Computed values

r²SCAN gives rhombohedral Ga3Co2Fe3 [R3m, no. 160] an electrons per atom (filled shells, Fe 3d) of 6.7, a band centre from the Fermi level (filled shells, Fe 3d) of -2.80 eV, an electrons per atom (filled shells, Co 3d) of 7.9, a band centre from the Fermi level (filled shells, Co 3d) of -2.12 eV, an electrons per atom (filled shells, Ga 4s) of 1.2 and a band centre from the Fermi level (filled shells, Ga 4s) of -7.72 eV.
mBEEF predicts that the Sc_Cr defect (12-fold site) in delta-chromium (1 out of 32) has a substitution energy of 2.82 eV.
HSE predicts that the Eu_Sr defect in triclinic Sr2Sc2B4O11 [P-1, no. 2] has a transition level above valence band (+1/0) of 2.90 eV and a transition level below conduction band (+1/0) of 3.57 eV.
r2SCAN+rVV10 predicts that amorphous Ge31Te48Se21 (remark: a learned potential made the glass) has a harmonic heat capacity (500 K) of 0.245 J/(g K) and a harmonic heat capacity (600 K) of 0.246 J/(g K).
GGA-PBEsol gives Zr6N6TeS2 [P-31m] a volume of 15.0 Å³/atom.
r²SCAN predicts that tetragonal IrCo3 [I4/mmm, no. 139] has a mean Bader charge (Co) of 0.29 e and a mean Bader charge (Ir) of -0.86 e.
r²SCAN predicts that tetragonal GaAu4Ca2Ge3 [P-4m2, no. 115] has a volume of 20.4 Å³/atom.
GGA-PBEsol gives tetragonal Nb4HfN5 [I4/m, no. 87] (remark: without LO-TO splitting) a highest zone-center phonon frequency of 657 cm-1.
r²SCAN predicts that monoclinic Sc6AsS3 [P21/m, no. 11] (remark: metallic, and in good metals electrons carry most of the heat) has an electronic thermal conductivity by Wiedemann Franz at 300 K of 5.0 W/(m K), a bulk over shear modulus of 1.77, a longitudinal sound speed of 6.42 km/s, a transverse sound speed of 3.64 km/s, a mean sound speed of 4.05 km/s, a Debye temperature of 447 K and a minimum lattice thermal conductivity of 1.0 W/(m K).
DD-RSH-CAM gives the Vac_S defect in tetragonal Sr3Te2S [I4/mmm, no. 139] (remark: further charges may be stable) a transition level above valence band (+2/+1) of 1.66 eV, a transition level below conduction band (+2/+1) of 1.37 eV, a transition level above valence band (+1/0) of 2.53 eV and a transition level below conduction band (+1/0) of 0.50 eV.
GGA-PBEsol predicts that cubic Mg4SSe3 [Pm-3m, no. 221] (-1% strain applied along the [001] axis) has an energy relative to the unstrained cell of 0.756 meV/atom and a uniaxial stress, positive in tension of -1.240 GPa.
GGA-PBEsol predicts that monoclinic Bi2Ba2O2Se3 [C2/m, no. 12] has an elastic Debye temperature of 206.7 K.
LDA predicts that rhombohedral ZnSc2GeO6 [R-3, no. 148] has a mean electron effective mass of 0.67 m_e.
PET-OMat-S (machine-learned potential) gives orthorhombic Ge3SnO8 [Cmmm, no. 65] a mean lattice thermal conductivity at 300 K of 20.57 W/(m K) and a mean lattice thermal conductivity at 300 K with a single isotope of each element of 21.35 W/(m K).
r2SCAN+rVV10 gives monoclinic Sn5BaTe6 [C2/m, no. 12] a hole mass (at 4° from the normal to the ab plane) of 0.11 m_e, a hole mass (along b) of 0.15 m_e and a hole mass (at 4° from a) of 0.23 m_e.
HSE predicts that the monoclinic Mo2Ba5O10 (010) surface [Cc, no. 9] (terminated by a half-occupied layer of Ba4O2, with O beneath, from the bulk band edges) has a surface electron affinity of 1.03 eV.